First-principles data

crystal, space group, functional, remark, energy difference ΔE with respect to the I-4 ordered configuration [meV/atom]
silver indium aluminum selenide Ag3InAl2Se6, No. 122, HSEsol, doubtful: it includes the strain energy of another functional's geometry, 0.791